* PdPtTe3 [R-3m], (0001) surface, sites: 1: RPA, on RPBE's structures adsorption energy of OH in the random phase approximation 1.38 eV, adsorption energy of OOH in the random phase approximation 4.61 eV, RPA adsorption energy difference (OH minus OOH) -3.23 eV